According to r2SCAN+SOC, orthorhombic HfMoGe2 [Imm2] has a near-Fermi-level density of states (DOS, window half-width ≈ 0.2 eV) of 0.834 states/eV per atom and a ⟨vF⟩ of 2.394 10⁵ m/s.
At the r2SCAN+rVV10 level, orthorhombic C7H8BNO2 [P212121] shows a stiffness coefficient c44 of 9.7 GPa, a stiffness coefficient c55 of 16.3 GPa and a stiffness coefficient c66 of 10.5 GPa.